Computed values

formula  space group  functional  remark  result
Au4Ga2Sn5  C2/m  r²SCAN  -  cell volume V 495.9 Å³; number of atoms in the cell 22; volume per atom 22.54 Å³
CaCu4Sn2  I4/mcm  r²SCAN  -  cell volume V 498.4 Å³; number of formula units Z 4
MnO24P6V5  P1  r²SCAN+U  -  cell volume V 430.9 Å³; number of atoms in the cell 36
Al6TaTi  P4/mmm  EAM (force field)  -  cell volume V 134.3 Å³; number of atoms in the cell 8
NiSc3Zn2  P4/mmm  DFT-LDA  -  cell volume V 96.79 Å³; number of formula units Z 1
Au2BaSnSr  Cm  r²SCAN  -  cell volume V 868.8 Å³; number of atoms in the cell 30
C3Ge3Mo4V2  C2/c  r²SCAN  -  cell volume V 611.5 Å³; number of atoms in the cell 48
CdS2O7  P21/c  r²SCAN  -  cell volume V (Z = 4) 561.2 Å³
In3PSb2  P3m1  GGA-PBEsol  -  cell volume V (Z = 1) 188.5 Å³
TiV2  Fd-3m  HSE  -  cell volume V (Z = 8) 349.7 Å³
Bi2O6Pt  P21/c  r²SCAN+rVV10  -  cell volume V 474.5 Å³; number of atoms in the cell 36
BNi  C2/m  r²SCAN+rVV10  -  cell volume V 69.10 Å³; number of atoms in the cell 8
GeRu2Si  P21/m  GGA-PBEsol  -  cell volume V 111.3 Å³; number of atoms in the cell 8
Ca3MgO16W4  C2  GGA-PBEsol  -  cell volume V (Z = 2) 594.8 Å³; volume per atom 12.39 Å³
InAlS2  R-3m  r²SCAN  -  cell volume V (hexagonal axes) 244.8 Å³; number of formula units Z 3; volume per atom 20.40 Å³
FeInIr2O7  Imma  PET-OMat-S (machine-learned potential)  not the ground state  cell volume V 510.6 Å³; number of formula units Z 4
AsCaCdI  P-6m2  SCAN  -  cell volume V 137.4 Å³; number of atoms in the cell 4
CoHf6S2  P-62m  PET-OMat-S (machine-learned potential)  -  cell volume V 160.5 Å³; number of formula units Z 1
HfO3Zn  R3c  SevenNet-l3i5 (machine-learned potential)  -  cell volume V (hexagonal axes) 356.6 Å³; number of formula units Z 6
IrNbTaTi  F-43m  WC  -  cell volume V 254.9 Å³; number of formula units Z 4; volume per atom 15.93 Å³
Cl2EuHfO2  P4mm  GGA-PBEsol  -  cell volume V (Z = 1) 100.0 Å³
AuRhZr  I4mm  MS-B86bl  -  cell volume V 104.6 Å³; number of atoms in the cell 6; volume per atom 17.43 Å³
Ni2Pd3  I4/mmm  r²SCAN  -  cell volume V 133.5 Å³; number of atoms in the cell 10
Y5Ni6Pd6  Imm2  r²SCAN  -  cell volume V 593.6 Å³; number of atoms in the cell 34
CsCl-type LaIn  Pm-3m  DFT-LDA  -  cell volume V 57.08 Å³; number of formula units Z 1
BaBiISr  R3m  PET-OMat-S (machine-learned potential)  -  cell volume V (hexagonal axes) 543.5 Å³; number of formula units Z 3; volume per atom 45.29 Å³
HfTiN2  R-3m  r²SCAN  -  cell volume V (hexagonal axes) 127.3 Å³; number of atoms in the cell 12; volume per atom 10.61 Å³
Mn7Pd  Im-3m  r²SCAN  -  cell volume V 249.0 Å³; number of atoms in the cell 16; volume per atom 15.56 Å³
DyFe2LaO6  Pmc21  PBE+U  -  cell volume V 240.6 Å³; number of formula units Z 2; volume per atom 12.03 Å³
Al4BSb5  Cm  OFR2  -  cell volume V (Z = 2) 534.2 Å³
CLi6O  P-6m2  r²SCAN  -  cell volume V 76.22 Å³; number of atoms in the cell 8
B2 MoW  -  GGA-PBE  -  cell volume V 31.85 Å³; number of atoms in the cell 2; volume per atom 15.93 Å³